DFT results

formula; symmetry; theory; cell volume V [Å³]; number of formula units Z
SrCaAuCu intermetallic; Amm2; PBEsol; 206.1; 2